DFT-LDA predicts that InAlBSb3 [Imm2] has a cell volume V of 314.6 Å³, a number of formula units Z of 2 and a volume per atom of 26.22 Å³.
HSE06 hybrid DFT gives NbBO₄ [I4₁/amd] a unit cell volume of 210.7 Å³, a number of atoms in the cell of 24 and a volume per atom of 8.780 Å³.
HSE06 hybrid DFT predicts that Sb₃N₅ [C2/c] has a conventional cell volume (32 atoms) of 549.3 Å³.
GGA-PBEsol predicts that InSrN [P4/nmm] has a conventional cell volume (Z = 2) of 121.6 Å³ and a volume per atom of 20.26 Å³.
r2SCAN meta-GGA predicts that Mo₂TaS₄ [C2/m] has a cell volume V of 233.3 Å³ and a number of atoms in the cell of 14.
r2SCAN meta-GGA gives ZrLa₃N₄ [I4̄3m] a volume of the unit cell (64 atoms) of 1059 Å³ and a volume per atom of 16.55 Å³.
GGA-PBEsol predicts that SnHgTi₂ [Pmmm] has a unit cell volume of 72.76 Å³ and a number of formula units Z of 1.
rev-vdW-DF2 gives GaSb [Pa-3] a volume of the conventional unit cell (16 atoms) of 429.1 Å³.
GGA-PBEsol predicts that SnPd [P6/mmm] has a conventional cell volume of 120.6 Å³ and a number of formula units Z of 3.
r2SCAN meta-GGA predicts that AlB₄NP₄ [R3m] has a cell volume V (hexagonal axes, Z = 3) of 359.8 Å³ and a volume per atom of 11.99 Å³.
r2SCAN meta-GGA predicts that HfBa₂O₄ [Pbam] has a unit cell volume (Z = 2) of 235.6 Å³.
MACE-MPA-0 (machine-learned potential) gives Cd₄S₂SeTe [P3m1] a conventional cell volume of 238.8 Å³ and a number of formula units Z of 1.
SevenNet-0 (machine-learned potential) predicts that IrRu₂HfO₈ [Pmmm] has a unit-cell volume (12 atoms) of 136.4 Å³.
MACE-MPA-0 (machine-learned potential) predicts that AgPt₃Ru₂ [P4/mmm] has a unit cell volume of 91.47 Å³, a number of atoms in the cell of 6 and a volume per atom of 15.25 Å³.
GGA-PBEsol gives Ca₄Cl₅F₃ [P4̄3m] a cell volume V (12 atoms) of 246.6 Å³ and a volume per atom of 20.55 Å³.
r2SCAN+U predicts that Fe₈CoCd₃O₁₆ [P4̄m2] has a unit cell volume (28 atoms) of 325.6 Å³.